formula; symmetry; theory; conventional cell volume (Z = 4) [Å³]; volume per atom [Å³]
ScWFe; Imma, #74; SevenNet-0 (machine-learned potential); 200.0; 16.67